{"compound": "Ca3PdGa3Ge2", "space_group": "P-62m", "method": "MACE-MPA-0 (machine-learned potential)", "volume [Å³ per atom]": 20.9}
{"compound": "W9CoAl3C3", "space_group": "P63/mmc", "method": "r²SCAN", "nearest neighbours (W–C) [Å]": 2.07, "nearest neighbours (Co–Al) [Å]": 2.47}
{"compound": "Co₃NiSi₈", "space_group": "Pm-3m, No. 221", "system": "aluminum dissolved at low concentration", "method": "r²SCAN", "heat of solution of Al [eV]": -0.23, "heat of solution of Al at saturation [eV]": 0.21, "change of volume by one atom of Al [Å³]": 3.1}
{"compound": "antimony sulfide (Sb₂S₃)", "space_group": "P2₁/c, No. 14", "method": "r2SCAN+D3(BJ)", "density [g/cm³]": 4.327, "mean distance to the nearest neighbour [Å]": 2.464, "lattice constant a [Å]": 4.252, "lattice constant b [Å]": 9.821, "lattice constant c [Å]": 13.16, "β of the conventional cell [°]": 108.3, "observed": "Sb2S3 (Pnma): density = 4.64 g/cm³ (288 to 298 K)"}
{"compound": "Fe2Pd6Al", "space_group": "Fmmm", "method": "r2SCAN with spin–orbit coupling", "magnetic anisotropy constant [MJ/m³]": 0.19, "magnetic anisotropy energy [meV per magnetic atom]": 0.077, "magnetic anisotropy field [T]": 0.69, "magnetic hardness parameter": 0.70, "bound on the energy product [kJ/m³]": 98, "spin magnetisation [T]": 0.70}
{"compound": "CoNi₈", "space_group": "I4/mmm, No. 139", "system": "(211) surface", "method": "r²SCAN", "surface energy [J/m²]": 2.51}
{"compound": "delafossite copper gallium oxide", "system": "(10-10) surface, 6.9 Å thin film", "method": "LDA+U", "remark": "doubtful: it includes the strain energy of another functional's geometry", "surface energy [J/m²]": 2.14}
{"compound": "Co₂NiPt₆", "space_group": "Fmmm, No. 69", "method": "r²SCAN", "volume [Å³ per atom]": 14.0}
{"compound": "α-gadolinium pyrosilicate", "method": "r2SCAN+U, at the ground state's structure", "estimated depth of Ce³⁺'s 5d level below the conduction band [eV]": 0.49}
{"compound": "hexagonal CdS(10-10)/hexagonal CdSe(10-10) interface", "method": "r2SCAN+rVV10", "work of separation [J/m²]": 0.929, "shortest distance across [Å]": 2.55, "interface dipole [eV]": -0.123}
{"compound": "amorphous Sn39In24Ga21Zn16 oxide", "method": "r2SCAN+rVV10", "remark": "a learned potential made the glass", "density [g/cm³]": 6.277, "Young's modulus [GPa]": 115, "mean coordination of the cations": 5.32, "mean bond length [Å]": 2.051, "formation energy [eV/atom]": -1.79}
{"compound": "MnOZr₃", "space_group": "Pm-3m, No. 221", "system": "-3% strain along the [110] axis, no transverse cell relaxation", "method": "HSE", "lowest optical phonon at the zone centre (negative if imaginary) [cm⁻¹]": 155.2}
{"compound": "C₈H₁₆CuIN₄S₂", "space_group": "C2/c, No. 15", "method": "r2SCAN+rVV10", "energy above hull [meV/atom]": 149, "cohesive energy [eV/atom]": 4.21, "density [g/cm³]": 2.08, "formation energy with spin-orbit coupling [eV/atom]": -0.148}
{"compound": "CoPdRhS₄", "space_group": "Imma, No. 74", "method": "r²SCAN", "resistivity times mean free path along worst axis [×10⁻¹⁶ Ω m²]": 39.8}
{"compound": "LaNiRhZn", "space_group": "R3m, No. 160", "method": "PET-OMat-S (machine-learned potential)", "lowest optical phonon at the zone centre (negative if imaginary) [cm⁻¹]": 68.90}
{"compound": "CuPt₈", "space_group": "I4/mmm, No. 139", "method": "GGA-PBEsol", "energy of formation [eV per atom]": -0.05}